DFT results

| Crystal | Symmetry | Theory | Remark | Computed onset above band gap [eV] | Onset of direct absorption at 10 per μm [eV] | Direct absorption at 589 nm [per μm] | Efficiency of an ideal solar cell 0.5 μm thick by direct absorption [%] |
|---|---|---|---|---|---|---|---|
| BaCu4Te3 | Cmcm | r2SCAN shifted to the HSE06 gap | - | 0.36 | 2.06 | 11 | 10.8 |
| C₁₃H₄F₅N | #2 | r2SCAN+rVV10 shifted to the HSE06 gap | - | 0.00 | 2.68 | 0.00 | 10.4 |
| C₁₆H₂₀MnN₂O₁₈ | #2 | r2SCAN+U+rVV10 shifted to the HSE06 gap | - | 0.02 | 3.72 | 5.1 | 7.9 |
| CuDyEuS₃ | #62 | r2SCAN shifted to the HSE06 gap | 4f levels left out | 0.00 | 1.65 | 9.9 | 31.9 |
| BiMoO₆Pa | #163 | r2SCAN shifted to the HSE06 gap | - | 0.03 | 1.61 | 0.00 | 20.7 |
| Cs2Hg2UBr6 | C2/m | r2SCAN+rVV10 shifted to the HSE06 gap | - | 0.71 | 3.44 | 0.00 | 3.9 |
| K8Sb2Se | Immm | r2SCAN+rVV10 shifted to the HSE06 gap | - | 0.21 | 2.21 | 7.7 | 28.2 |
| CeCl₆CsTl | #163 | r2SCAN+rVV10 shifted to the HSE06 gap | - | 0.14 | 2.80 | 0.00 | 6.3 |